Computed values

| Compound | Space group | Method | Result |
|---|---|---|---|
| WNi2Al intermetallic | P4/mmm | DFT-PBEsol | lowest Γ-point phonon frequency excluding acoustic modes (imaginary reported as negative) 147.3 1/cm; phonon resistivity ρ_ph perpendicular to c at T = 300 K 15.19 μΩ cm; ρ_ph(300 K) along c 26.81 μΩ cm; EPC constant λ 0.581; mean free path l_e of conduction electrons at 300 K 4.676 nm |
| Mg4Pd3Pt | R-3m | DFT-r2SCAN | D(E_F) 0.36 per eV per atom |
| BaAgInGe2 (barium silver indium germanide) | I-4m2 | DFT-r2SCAN | V_zz at the In nucleus -8.20 ×10²¹ V/m²; η_Q(In) 0.00; magnitude of the In quadrupole coupling constant 153 MHz; highest ν_NQR(In) 25.5 MHz; V_zz at the Ge nucleus -8.37 ×10²¹ V/m²; η_Q(Ge) 0.51 |
| SrIn2H2 (strontium indium hydride) | P-3m1 | DFT-HSE06 | near-Fermi-level density of states (DOS, window half-width ≈ 0.2 eV) 0.035 states/eV per atom; G_VRH 28.15 GPa; Young's modulus E in the Hill approximation 67.59 GPa; elastic constant C11 98.03 GPa; elastic constant C12 34.44 GPa; elastic constant C13 13.89 GPa |